Calculations on IrMn₄Zr₅ [P4/mmm] with r2SCAN yield an average partial charge on zirconium by Bader partitioning of 0.93 e, an average partial charge on manganese by Bader partitioning of -0.73 e and an average partial charge on iridium by Bader partitioning of -1.74 e.
Calculations on Al₂IrNi₂PtZr₂ [P4̄m2] with r2SCAN yield an average partial charge on zirconium by Bader partitioning of 1.69 e, an average partial charge on nickel by Bader partitioning of -0.68 e, an average partial charge on iridium by Bader partitioning of -2.74 e, an average partial charge on platinum by Bader partitioning of -2.46 e and an average partial charge on aluminum by Bader partitioning of 1.59 e.
Calculations on Ru₅V₇ [Cmmm] with r2SCAN yield an average partial charge on vanadium by Bader partitioning of 0.89 e and an average partial charge on ruthenium by Bader partitioning of -1.24 e.
With r²SCAN+U, we obtain for Br₆CaKU [P3̄1c] an average partial charge on potassium by Bader partitioning of 0.87 e, an average partial charge on calcium by Bader partitioning of 1.57 e, an average partial charge on uranium by Bader partitioning of 2.03 e and an average partial charge on bromine by Bader partitioning of -0.75 e.
With r²SCAN+U, we obtain for Mn₂O₁₂S₃ [P2₁/c] an average partial charge on manganese by Bader partitioning of 1.99 e, an average partial charge on sulfur by Bader partitioning of 4.12 e and an average partial charge on oxygen by Bader partitioning of -1.36 e.
Calculations on Br₆GaNaPb₂ [R3] with r²SCAN+rVV10 yield an average partial charge on sodium by Bader partitioning of 0.87 e, an average partial charge on lead by Bader partitioning of 1.22 e, an average partial charge on gallium by Bader partitioning of 0.68 e and an average partial charge on bromine by Bader partitioning of -0.66 e.
Calculations on AgSrTe₃Y [P2₁/m] with r²SCAN+rVV10 yield an average partial charge on silver by Bader partitioning of 0.02 e, an average partial charge on strontium by Bader partitioning of 1.50 e, an average partial charge on yttrium by Bader partitioning of 1.86 e and an average partial charge on tellurium by Bader partitioning of -1.13 e.
Calculations on Cs₄LiO₁₂Pu₃ [I4/m] with r²SCAN+U yield an average partial charge on cesium by Bader partitioning of 0.85 e, an average partial charge on lithium by Bader partitioning of 0.95 e, an average partial charge on plutonium by Bader partitioning of 2.70 e and an average partial charge on oxygen by Bader partitioning of -1.04 e.
Calculations on In₂La₃Pd₂RhSn [Amm2] with r2SCAN yield an average partial charge on lanthanum by Bader partitioning of 1.42 e, an average partial charge on rhodium by Bader partitioning of -1.17 e, an average partial charge on palladium by Bader partitioning of -1.26 e, an average partial charge on indium by Bader partitioning of -0.13 e and an average partial charge on tin by Bader partitioning of -0.31 e.
With r2SCAN, we obtain for O₁₂Pb₄TiZr₃ [Pm] an average partial charge on lead by Bader partitioning of 1.38 e, an average partial charge on zirconium by Bader partitioning of 2.66 e, an average partial charge on titanium by Bader partitioning of 2.31 e and an average partial charge on oxygen by Bader partitioning of -1.32 e.
Calculations on GaSc₂Zn₃ [Pmm2] with r2SCAN yield an average partial charge on scandium by Bader partitioning of 1.49 e, an average partial charge on zinc by Bader partitioning of -0.70 e and an average partial charge on gallium by Bader partitioning of -0.89 e.
With r2SCAN, we obtain for Fe₂MgRh₃ [P4/mmm] an average partial charge on magnesium by Bader partitioning of 1.58 e, an average partial charge on iron by Bader partitioning of 0.70 e and an average partial charge on rhodium by Bader partitioning of -0.99 e.
With r2SCAN, we obtain for AgRu₅Y₆ [Immm] an average partial charge on yttrium by Bader partitioning of 1.52 e, an average partial charge on ruthenium by Bader partitioning of -1.60 e and an average partial charge on silver by Bader partitioning of -1.11 e.
With r²SCAN+rVV10, we obtain for K2B2Se7 [C2/c] an average partial charge on potassium by Bader partitioning of 0.83 e, an average partial charge on boron by Bader partitioning of 0.87 e and an average partial charge on selenium by Bader partitioning of -0.48 e.
With r²SCAN+rVV10, we obtain for C₄₀H₂₄F₄N₂O₈Ru₂ [P1̄] an average partial charge on nitrogen by Bader partitioning of -1.27 e, an average partial charge on hydrogen by Bader partitioning of 0.08 e, an average partial charge on ruthenium by Bader partitioning of 1.27 e, an average partial charge on carbon by Bader partitioning of 0.26 e, an average partial charge on oxygen by Bader partitioning of -1.19 e and an average partial charge on fluorine by Bader partitioning of -0.69 e.
With r2SCAN, we obtain for MoO₁₀Se₂Y₂ [P1̄] an average partial charge on yttrium by Bader partitioning of 2.34 e, an average partial charge on molybdenum by Bader partitioning of 2.75 e, an average partial charge on selenium by Bader partitioning of 2.11 e and an average partial charge on oxygen by Bader partitioning of -1.17 e.
Calculations on BRh₃ [Imm2] with r2SCAN yield an average partial charge on rhodium by Bader partitioning of -0.08 e and an average partial charge on boron by Bader partitioning of 0.25 e.
Calculations on Br₂CeCl₂ [P2/c] with r²SCAN+rVV10 yield an average partial charge on cerium by Bader partitioning of 2.12 e, an average partial charge on bromine by Bader partitioning of -0.45 e and an average partial charge on chlorine by Bader partitioning of -0.61 e.
With r²SCAN+U+rVV10, we obtain for FeMn₅O₁₂ [C2/m] an average partial charge on manganese by Bader partitioning of 1.99 e, an average partial charge on iron by Bader partitioning of 1.82 e and an average partial charge on oxygen by Bader partitioning of -0.98 e.
With r2SCAN, we obtain for BaNi₂Sn₂ [C2/m] an average partial charge on barium by Bader partitioning of 1.27 e, an average partial charge on nickel by Bader partitioning of -0.46 e and an average partial charge on tin by Bader partitioning of -0.18 e.
Calculations on Cu₂MnS₂Se₂Sn [C2] with r2SCAN yield an average partial charge on copper by Bader partitioning of 0.49 e, an average partial charge on manganese by Bader partitioning of 1.16 e, an average partial charge on tin by Bader partitioning of 1.36 e, an average partial charge on selenium by Bader partitioning of -0.80 e and an average partial charge on sulfur by Bader partitioning of -0.95 e.
With r2SCAN, we obtain for Pt₃Sr₇ [Pnma] an average partial charge on strontium by Bader partitioning of 1.09 e and an average partial charge on platinum by Bader partitioning of -2.55 e.
Calculations on Ba₂CuPd₆Sb [C2/m] with r2SCAN yield an average partial charge on barium by Bader partitioning of 1.33 e, an average partial charge on palladium by Bader partitioning of -0.48 e, an average partial charge on copper by Bader partitioning of -0.03 e and an average partial charge on antimony by Bader partitioning of 0.23 e.
With r²SCAN+rVV10, we obtain for BaCuLaSe₂Te [Pnma] an average partial charge on barium by Bader partitioning of 1.40 e, an average partial charge on lanthanum by Bader partitioning of 1.80 e, an average partial charge on copper by Bader partitioning of 0.28 e, an average partial charge on tellurium by Bader partitioning of -1.10 e and an average partial charge on selenium by Bader partitioning of -1.19 e.